Computed values

Ca2NiIn8 [P4/mmm], (001) surface by DFT (r2SCAN) -> adsorption energy of whole H2S in r2SCAN -0.47 eV